Calculated properties

PBEsol+DMFT predicts that CuNiO2 in R-3m, no. 166 (in the CuFeO2 lattice) (remark: doubtful: a control may not isolate what it is meant to, or may not be quite as described) has a γel of 38.648 mJ/(mol K²).
PBEsol+DMFT at 600 K with a fixed double counting predicts that Zr2Nb2C3 in R-3m, no. 166 (double counting: fixed, bands: pbesol, kelvin: 600) has a magnetic-ion share of the DMFT DOS at the gap edge where that share is smaller (0 if gapless or if a wide band sets the gap) of 0.00 % and an electronic heat capacity coefficient by DMFT of 4.55 mJ/(mol K²).
r2SCAN gives TiMnGe in P-62m, no. 189 a convex hull distance ΔE_hull of 0.0 meV per atom, a cohesive energy Ec of 4.51 eV per atom, a N(EF) of 0.36 per eV per atom, an unenhanced Sommerfeld coefficient γ of 2.52 mJ/(mol K²) and a theoretical density of 6.36 g cm⁻³.
r2SCAN+U gives Ag6MnF12 in R-3, no. 148 an entropy of lattice vibrations at 50 K of 108 J/(mol K), an entropy of lattice vibrations at 100 K of 258 J/(mol K), an entropy of lattice vibrations at 200 K of 488 J/(mol K), an entropy of lattice vibrations at 298 K of 652 J/(mol K), an entropy of lattice vibrations at 600 K of 965 J/(mol K) and an entropy of lattice vibrations at 1000 K of 1203 J/(mol K).